Cu$_2$Mg in Fd-3m was studied in OFR2, where its unit cell volume equals 331.2 Å³ and its number of atoms in the cell equals 24.
Within r²SCAN, Ga$_2$Pd$_2$Sc in Pmmn is found to have a conventional cell volume of 166.7 Å³ and a number of atoms in the cell of 10.
Within PBE, HfTi3TaN5 in R3m is found to have a unit cell volume (hexagonal axes) of 308.6 Å³ and a number of formula units Z of 3.
BiS2 in C2/c was studied in r²SCAN, where its volume of the conventional unit cell equals 607.5 Å³, its number of atoms in the cell equals 24 and its volume per atom equals 25.31 Å³.
AlAuS$_2$ in P2/c was studied in HSE06, where its volume of the unit cell equals 150.6 Å³ and its number of formula units Z equals 2.
Within r²SCAN, Mg$_3$BaSi$_4$O$_{12}$ in C2 is found to have a cell volume V of 461.2 Å³, a number of formula units Z of 2 and a volume per atom of 11.53 Å³.
wurtzite ZnTe in P6$_3$mc was studied in LDA, where its unit cell volume (4 atoms) equals 106.8 Å³ and its volume per atom equals 26.70 Å³.
VTa$_5$C$_2$N$_4$ in Cm was studied in PET-OMat-S (machine-learned potential), where its unit cell volume (24 atoms) equals 274.8 Å³ and its volume per atom equals 11.45 Å³.
Fe$_3$N$_2$ in Pnma was studied in PET-OMat-S (machine-learned potential), where its unit cell volume equals 174.1 Å³ and its number of formula units Z equals 4.
Within HSE06, V3C in Pnma is found to have a volume of the conventional unit cell (Z = 4) of 170.8 Å³.
monoclinic MgBa$_2$Si$_2$O$_7$ was studied in r²SCAN, where its cell volume (Z = 4) equals 716.2 Å³ and its volume per atom equals 14.92 Å³.
Ga$_5$InP$_3$As$_3$ in Cm was studied in r²SCAN, where its volume of the unit cell equals 540.8 Å³ and its number of formula units Z equals 2.